Calculated properties

When Pt in place of Ti at the interface of TiN(001) on Si(001) (1.35×10¹⁴ per cm²) is calculated with DFT-r2SCAN (remark: an idealized interface; this method failed its lab check), the electron barrier change due to interface doping, Φ_Bn(doped) − Φ_Bn(clean) is 0.14 eV.

When TaSi2(10-10)/Si(001) interface with B substituted for Si (1.12 x 10^14 cm^-2) is calculated with DFT-HSE06 (remark: a nearly equal site gives another shift; this method puts another site lower; an idealized interface; the same calculation in r2SCAN failed its lab check), the electron barrier change due to interface doping, Φ_Bn(doped) − Φ_Bn(clean) is 0.26 eV.

We ran DFT-HSE06 on P_Ge at the NiGe(001)/Ge(001) interface (1.03 x 10^14 cm^-2) (remark: the Fermi level reaches a band edge; a coarse k-mesh; an idealized interface; the same calculation in r2SCAN failed its lab check) and found that its electron barrier change due to interface doping, Φ_Bn(doped) − Φ_Bn(clean) is -0.03 eV.

When Ge_Si at the NiSi(001)/Si(001) interface (0.56 x 10^14 cm^-2) is calculated with DFT-r2SCAN (remark: an idealized interface; this method failed its lab check), the electron barrier change due to interface doping, Φ_Bn(doped) − Φ_Bn(clean) is -0.01 eV.